ZnAuSc4C2 in P-6m2
functional: DFT-r2SCAN
energy above hull: 92 meV/atom
cohesive energy: 5.11 eV/atom
states at Fermi level: 0.36 per eV per atom
unenhanced Sommerfeld coefficient: 6.72 mJ/(mol K²)
density: 5.71 g/cm³
formation energy with spin-orbit coupling: -0.577 eV/atom

AuZrHf in I4mm
functional: DFT-r2SCAN
energy above hull: 0.0 meV/atom
cohesive energy: 5.62 eV/atom
states at Fermi level: 0.37 per eV per atom
unenhanced Sommerfeld coefficient: 2.61 mJ/(mol K²)
density: 12.45 g/cm³
formation energy with spin-orbit coupling: -0.482 eV/atom

MoNb3 in P4/mmm
functional: DFT-r2SCAN
energy above hull: 25 meV/atom
cohesive energy: 6.28 eV/atom
states at Fermi level: 1.16 per eV per atom
unenhanced Sommerfeld coefficient: 10.96 mJ/(mol K²)
density: 9.00 g/cm³
experiment: Nb0.75Mo0.25 (alloy, bcc, Im-3m): Sommerfeld coefficient 4.52 mJ/(mol K²)

Pt14VMg in P4/mmm
functional: DFT-r2SCAN
energy above hull: 28 meV/atom
cohesive energy: 5.68 eV/atom
states at Fermi level: 1.09 per eV per atom
unenhanced Sommerfeld coefficient: 41.3 mJ/(mol K²)
density: 19.31 g/cm³
formation energy with spin-orbit coupling: -0.292 eV/atom

Hf2S3 in C2/m
functional: DFT-r2SCAN
energy above hull: 5 meV/atom
cohesive energy: 6.08 eV/atom
states at Fermi level: 0.40 per eV per atom
unenhanced Sommerfeld coefficient: 4.70 mJ/(mol K²)
density: 7.61 g/cm³
formation energy with spin-orbit coupling: -1.755 eV/atom

Ba3PtAu2 in Cmmm
functional: DFT-r2SCAN
energy above hull: 33 meV/atom
cohesive energy: 3.90 eV/atom
states at Fermi level: 0.55 per eV per atom
unenhanced Sommerfeld coefficient: 7.80 mJ/(mol K²)
density: 9.15 g/cm³
formation energy with spin-orbit coupling: -0.753 eV/atom

Co6Fe5Ti in Cmmm
functional: DFT-r2SCAN
energy above hull: 20 meV/atom
cohesive energy: 4.93 eV/atom
states at Fermi level: 0.42 per eV per atom
unenhanced Sommerfeld coefficient: 11.9 mJ/(mol K²)
density: 8.02 g/cm³

UK2Cs3O6 in C2/m
functional: DFT-r2SCAN
energy above hull: 59 meV/atom
cohesive energy: 4.36 eV/atom
states at Fermi level: 0.30 per eV per atom
unenhanced Sommerfeld coefficient: 8.4 mJ/(mol K²)
density: 5.29 g/cm³
formation energy with spin-orbit coupling: -2.212 eV/atom

YZrNi10 in Pmmm
functional: DFT-r2SCAN
energy above hull: 15 meV/atom
cohesive energy: 4.98 eV/atom
states at Fermi level: 0.71 per eV per atom
unenhanced Sommerfeld coefficient: 20.0 mJ/(mol K²)
density: 8.25 g/cm³

Pt6RuNi in C2/m
functional: DFT-r2SCAN
energy above hull: 36 meV/atom
cohesive energy: 5.66 eV/atom
states at Fermi level: 1.07 per eV per atom
unenhanced Sommerfeld coefficient: 20.16 mJ/(mol K²)
density: 18.79 g/cm³
formation energy with spin-orbit coupling: -0.021 eV/atom

AuPuP2O8 in C2/m
functional: DFT-r2SCAN
energy above hull: 99 meV/atom
cohesive energy: 5.23 eV/atom
states at Fermi level: 0.15 per eV per atom
unenhanced Sommerfeld coefficient: 4.3 mJ/(mol K²)
density: 5.04 g/cm³
formation energy with spin-orbit coupling: -2.232 eV/atom

EuPd2S4O16 in C2/m
functional: DFT-r2SCAN
energy above hull: 6 meV/atom
cohesive energy: 4.38 eV/atom
states at Fermi level: 0.44 per eV per atom
unenhanced Sommerfeld coefficient: 23.7 mJ/(mol K²)
density: 3.82 g/cm³

InZn4La5 in P4/mmm
functional: DFT-r2SCAN
energy above hull: 12 meV/atom
cohesive energy: 3.18 eV/atom
states at Fermi level: 0.90 per eV per atom
unenhanced Sommerfeld coefficient: 21.3 mJ/(mol K²)
density: 6.51 g/cm³

ZrNi2Ga5 in I4/mmm
functional: DFT-r2SCAN
energy above hull: 40 meV/atom
cohesive energy: 4.12 eV/atom
states at Fermi level: 0.31 per eV per atom
unenhanced Sommerfeld coefficient: 5.84 mJ/(mol K²)
density: 7.98 g/cm³

La2Pd3Sb in P63/mmc
functional: DFT-r2SCAN
energy above hull: 67 meV/atom
cohesive energy: 4.78 eV/atom
states at Fermi level: 0.25 per eV per atom
unenhanced Sommerfeld coefficient: 3.60 mJ/(mol K²)
density: 8.23 g/cm³
formation energy with spin-orbit coupling: -0.995 eV/atom

Mg3TiIr4 in P4/mmm
functional: DFT-r2SCAN
energy above hull: 20 meV/atom
cohesive energy: 5.41 eV/atom
states at Fermi level: 0.34 per eV per atom
unenhanced Sommerfeld coefficient: 6.32 mJ/(mol K²)
density: 12.62 g/cm³
formation energy with spin-orbit coupling: -0.595 eV/atom